First-principles data

Crystal, Space group, Case, Functional, Least direct gap by G0W0 from r2SCAN [eV], Excess of the least direct gap over the band gap by G0W0 from r2SCAN [eV]
Ba2O(O2), P4/nmm, start: r²SCAN, G₀W₀@r2SCAN, 3.80, 0.27